First-principles data

With r2SCAN, we obtain for NbRu in P4/mmm, tetragonal an ε_2^inter(0.5 eV) of 22, an ε_2^inter(0.75 eV) of 22, an ε_2^inter(1 eV) of 27, an ε_2^inter(1.25 eV) of 24, an ε_2^inter(1.5 eV) of 24 and an ε_2^inter(2 eV) of 26.
Calculations on AuLa₂Rh₃Sn₄ in P4̄m2, tetragonal with r2SCAN yield an ε_2^inter(0.5 eV) of 79, an ε_2^inter(0.75 eV) of 42, an ε_2^inter(1 eV) of 25, an ε_2^inter(1.25 eV) of 16, an ε_2^inter(1.5 eV) of 13 and an ε_2^inter(2 eV) of 12.
Calculations on Ag4Au3Sn2 in C2/m with r2SCAN yield an ε_2^inter(0.5 eV) of 108, an ε_2^inter(0.75 eV) of 69, an ε_2^inter(1 eV) of 41, an ε_2^inter(1.25 eV) of 28, an ε_2^inter(1.5 eV) of 22 and an ε_2^inter(2 eV) of 13.
Calculations on B₂Ni₇Sc₃ in P6₃/mmc, hexagonal with r2SCAN yield an ε_2^inter(3 eV) of 12 and an ε_2^inter(5 eV) of 7.2.
Calculations on AlBiO₆Pt in P3̄1c, trigonal with r2SCAN yield an ε_2^inter(0.5 eV) of 0.51, an ε_2^inter(0.75 eV) of 4.8, an ε_2^inter(1 eV) of 8.1, an ε_2^inter(1.25 eV) of 9.8, an ε_2^inter(1.5 eV) of 11 and an ε_2^inter(2 eV) of 3.4.
Calculations on AgCuIn₂ in Amm2, orthorhombic with r2SCAN yield an ε_2^inter(3 eV) of 8.0 and an ε_2^inter(5 eV) of 2.7.
With r2SCAN+rVV10, we obtain for CuGe2Se4 in P-42m an ε_2^inter(0.5 eV) of 2.3, an ε_2^inter(0.75 eV) of 1.6, an ε_2^inter(1 eV) of 1.1, an ε_2^inter(1.25 eV) of 4.8, an ε_2^inter(1.5 eV) of 5.7 and an ε_2^inter(2 eV) of 5.2.
With r2SCAN, we obtain for Co₂Ga₃IrZr₃ in P6̄2m, hexagonal an ε_2^inter(3 eV) of 19 and an ε_2^inter(5 eV) of 12.
With r2SCAN, we obtain for Ca2MgSi2 in P4/mbm an ε_2^inter(0.5 eV) of 16, an ε_2^inter(0.75 eV) of 15, an ε_2^inter(1 eV) of 10, an ε_2^inter(1.25 eV) of 11, an ε_2^inter(1.5 eV) of 17 and an ε_2^inter(2 eV) of 8.3.
Calculations on AgAu₃ in I4/mmm, tetragonal with r2SCAN yield an ε_2^inter(3 eV) of 7.2 and an ε_2^inter(5 eV) of 4.5.
Calculations on Ag₅AuLa₆ in Cmmm, orthorhombic with r2SCAN yield an ε_2^inter(3 eV) of 6.2 and an ε_2^inter(5 eV) of 5.2.
With r2SCAN, we obtain for Ga₂Mg₇Zn₂ in C2/m, monoclinic an ε_2^inter(3 eV) of 6.5 and an ε_2^inter(5 eV) of 1.4.